Simulation summary

crystal & space group & method & remark & result \\
\hline
FeIr3 & Pm-3m & MS2 & doubtful: the cell isn't fully relaxed & unit cell volume (4 atoms) 52.42 Å³; volume per atom 13.10 Å³ \\
Zr$_2$Si & #189 & TM & - & unit cell volume (Z = 3) 175.5 Å³ \\
spinel Cr$_2$ZnSe$_4$ & - & PBE0 & - & unit cell volume 1172 Å³; number of formula units Z 8; volume per atom 20.92 Å³ \\
Ga$_2$PdPtTi$_2$ & #187 & SevenNet-l3i5 (machine-learned potential) & - & conventional cell volume (6 atoms) 93.01 Å³ \\
Re2Mn3Be & Cmcm & r²SCAN & - & volume of the unit cell (24 atoms) 288.0 Å³ \\
V2WS4Te2 & P3m1 & rev-vdW-DF2 & - & unit cell volume (9 atoms) 181.3 Å³ \\
CdRbGeAs$_2$ & #2 & r²SCAN & - & cell volume (20 atoms) 562.8 Å³; volume per atom 28.14 Å³ \\
HfZn$_8$Cu$_{16}$Ge$_7$S$_{32}$ & #81 & r²SCANh & - & conventional cell volume (64 atoms) 1197 Å³ \\
Al$_8$Rh$_5$Ir & #10 & r²SCAN & - & cell volume 204.8 Å³; number of atoms in the cell 14 \\
SbPO$_4$ & #11 & r²SCAN+rVV10 & - & volume of the conventional unit cell 161.4 Å³; number of formula units Z 2 \\
Ag$_2$Ba$_8$As & #8 & r²SCAN & - & unit cell volume 1085 Å³; number of atoms in the cell 22 \\
fluorite-type CoSi$_2$ & #225 & WC & - & cell volume (12 atoms) 150.7 Å³ \\
ZrMo3 & Fm-3m & PET-OMat-S (machine-learned potential) & - & volume of the conventional unit cell 271.2 Å³; number of atoms in the cell 16 \\
B1-MoN & Fm-3m & optB86b-vdW & - & unit cell volume (8 atoms) 80.76 Å³; volume per atom 10.09 Å³ \\
Ga$_5$CuSc$_3$ & #189 & r²SCAN & - & unit-cell volume (Z = 1) 152.9 Å³ \\
RuTaO$_4$ & #31 & SevenNet-0 (machine-learned potential) & - & cell volume V 138.4 Å³; number of atoms in the cell 12 \\
cubic Laves phase Zn$_2$Hf & - & rev-vdW-DF2 & - & unit cell volume (24 atoms) 387.6 Å³ \\
ZrSiC$_2$ & #160 & PBE & - & volume of the conventional unit cell (hexagonal axes) 160.8 Å³; number of formula units Z 3 \\
NaClO4 & F-43m & PBE & - & cell volume V 412.3 Å³; number of atoms in the cell 24 \\
BiMg$_2$PO$_6$ & #63 & HSE06 & - & unit-cell volume 492.9 Å³; number of atoms in the cell 40 \\
NiNa$_2$C$_2$ & #164 & r²SCAN & - & unit cell volume (5 atoms) 83.55 Å³ \\
Li2RuSnO6 & Pnn2 & MACE-MPA-0 (machine-learned potential) & - & volume of the conventional unit cell (Z = 2) 225.5 Å³ \\
BiCdAs & #12 & r²SCAN+rVV10 & - & unit-cell volume (Z = 4) 313.1 Å³ \\
Ga$_2$SrGeN$_4$ & #29 & r²SCAN & - & unit cell volume (64 atoms) 840.3 Å³ \\
HgCdSTe & #8 & HSE06 & - & cell volume 483.7 Å³; number of formula units Z 4 \\
MnSe & R-3m & MACE-MPA-0 (machine-learned potential) & - & unit cell volume (hexagonal axes) 120.5 Å³; number of atoms in the cell 6 \\
PbAl$_2$ & #139 & rev-vdW-DF2 & doubtful: it relaxed to a cell whose proportions differ from the given one's by over 8% & conventional cell volume (6 atoms) 141.3 Å³ \\
SnMgN$_2$ & #156 & PBE & - & unit-cell volume 57.55 Å³; number of formula units Z 1 \\
Ru$_2$Si & #62 & LDA & - & cell volume 151.6 Å³; number of atoms in the cell 12; volume per atom 12.63 Å³ \\
Ag$_2$Ba$_3$S$_4$ & #15 & r²SCAN & - & unit cell volume (Z = 4) 1012 Å³ \\
Cu$_3$Ni & #12 & PBEsol & - & volume of the unit cell (Z = 2) 88.37 Å³ \\
RbKTc2Cl6 & Fm-3m & r²SCAN & - & unit-cell volume 1121 Å³; number of formula units Z 4 \\